First-principles data

r2SCAN with HSE06 band edges predicts that Ga on Cu's site in delafossite CuGaO2 (space group R-3m) (in the growth that favours it most) (remark: further charges may be stable) has an energy of defect formation with the Fermi level at the gap centre of 3.05 eV.

r2SCAN+rVV10 with HSE06 band edges gives a selenium-on-cadmium antisite in Cd₄BeSe₅ (space group I-4, no. 82) (in the growth limit that most favours this defect) (remark: further charges may be stable) an energy of defect formation with the Fermi level at the gap centre of 1.39 eV.

r2SCAN with HSE06 band edges predicts that Mg on Y's site in YPS4 (space group I41/acd) (site 8a at 0 0.25 0.38, in the growth that favours it most) has an energy of defect formation with the Fermi level at the gap centre of 0.65 eV.

r2SCAN with HSE06 band edges predicts that substitutional chromium on the zinc site in zinc oxide (space group F-43m, no. 216) (in the growth limit that most favours this defect) (remark: further charges may be stable) has an energy of defect formation with the Fermi level at the gap centre of -0.02 eV.

r2SCAN+rVV10 with HSE06 band edges predicts that substitutional bromine on the sulfur site in β-gallium(II) sulfide (in the growth limit that most favours this defect) has an energy of defect formation with the Fermi level at the gap centre of 1.05 eV.

r2SCAN+rVV10 with HSE06 band edges gives a vacancy on the bismuth sublattice in Bi₂GeTe₄ (space group R-3m, no. 166) (in the growth limit that most favours this defect) (remark: further charges may be stable) an energy of defect formation with the Fermi level at the gap centre of 0.27 eV.

r2SCAN with HSE06 band edges predicts that substitutional silicon on the tantalum site in anosovite-type tantalum(V) nitride (Wyckoff site 8f, x = 0, y = 0.13, z = 0.56, chemical potentials fixed by the decomposition phases) (remark: further charges may be stable) has an energy of defect formation with the Fermi level at the gap centre of 2.83 eV.

r2SCAN+rVV10 with HSE06 band edges gives substitutional nitrogen on the tellurium site in tetradymite-type Sb₂Te₂Se (space group R-3m, no. 166) (in the growth limit that most favours this defect) an energy of defect formation with the Fermi level at the gap centre of 2.55 eV.

r2SCAN with HSE06 band edges gives substitutional magnesium on the bismuth site in bismuth selenite (space group P2₁/c, no. 14) (lattice site 4e (0.33, 0.13, 0.69), growth environment where the defect forms most readily) an energy of defect formation with the Fermi level at the gap centre of 0.62 eV.

r2SCAN+rVV10 with HSE06 band edges gives a magnesium-on-barium antisite in BaMgTe₂ (space group Pnma, no. 62) (in the growth limit that most favours this defect) an energy of defect formation with the Fermi level at the gap centre of 0.58 eV.

r2SCAN with HSE06 band edges predicts that substitutional erbium on the zinc site in Zn₄B₆O₁₃ (space group I-43m, no. 217) (in the growth limit that most favours this defect) (remark: further charges may be stable) has an energy of defect formation with the Fermi level at the gap centre of 0.75 eV.

r2SCAN+rVV10 with HSE06 band edges predicts that a vacancy on the antimony sublattice in InAl₄Sb₅ (space group Imm2, no. 44) (Wyckoff site 2b, x = 0, y = 0.5, z = 0.22, growth conditions minimizing the defect formation energy) (remark: further charges may be stable) has an energy of defect formation with the Fermi level at the gap centre of 2.21 eV.